Calculated properties

Rb2CuI2Cl2 (Cmce, No. 64) was studied in r²SCAN+rVV10 shifted to the HSE06 gap, where its refractive index n_a at 589 nm equals 2.39, its index of refraction along b at a wavelength of 589 nm equals 1.93 and its refractive index along the c axis at 589 nm equals 1.97.

As measured, NaAl(CO3)(OH)2 (Imma) has a refractive index of 1.53 (dawsonite). dihydroxyaluminum sodium carbonate (Imma, No. 74) was studied in r²SCAN shifted to the HSE06 gap, where its refractive index n_a at 589 nm equals 1.56, its index of refraction along b at a wavelength of 589 nm equals 1.48 and its refractive index along the c axis at 589 nm equals 1.60.